Calculated properties

1. K2InTiI6 in P1, #1: r2SCAN+U+rVV10 maximum local spin magnetic moment μ_spin within a sphere 0.99 μB
2. Na2UF6 in P321, #150: r2SCAN+U maximum local spin magnetic moment μ_spin within a sphere 1.68 μB
3. Li2Cu2IrO6 in C2/m, #12: r2SCAN+U maximum local spin magnetic moment μ_spin within a sphere 1.05 μB
4. MnThBr6 in P-31m, #162: r2SCAN+U+rVV10 maximum local spin magnetic moment μ_spin within a sphere 4.56 μB
5. CeSc2I6 in C2/m, #12: r2SCAN+rVV10 maximum local spin magnetic moment μ_spin within a sphere 1.50 μB
6. PdTcI6 in C2/m, #12: r2SCAN+rVV10 maximum local spin magnetic moment μ_spin within a sphere 2.19 μB
7. MgTi3O6 in R-3, #148: r2SCAN+U maximum local spin magnetic moment μ_spin within a sphere 0.45 μB
8. La2Co2SiC in Immm, #71: r2SCAN maximum local spin magnetic moment μ_spin within a sphere 0.66 μB
9. Mo3Mn3Si2 in R32, #155: r2SCAN maximum local spin magnetic moment μ_spin within a sphere 2.60 μB
10. U3Rh3Sb4 in I-43d, #220: r2SCAN maximum local spin magnetic moment μ_spin within a sphere 2.13 μB, average spin splitting within 1 eV below the valence band maximum 0.011 eV, splitting between spin-up and spin-down bands averaged over the bottom 1 eV of empty states 0.017 eV, maximal spin polarization P of the charge current 0.0 %, energy of the lowest competing magnetic order relative to the lowest altermagnetic order 3.7 meV per magnetic atom
11. AgMo3O4(PO4)3 in P-1, #2: r2SCAN+U maximum local spin magnetic moment μ_spin within a sphere 0.43 μB
12. Sr2MnO4 in P2_1/c, #14: r2SCAN+U maximum local spin magnetic moment μ_spin within a sphere 2.33 μB, energy of the lowest competing magnetic order relative to the lowest altermagnetic order -3.8 meV per magnetic atom; vs observed: Sr2MnO4 (K2NiF4 type, I4/mmm): ordered moment = 2.42 μB (for Mn, along c, neutron diffraction)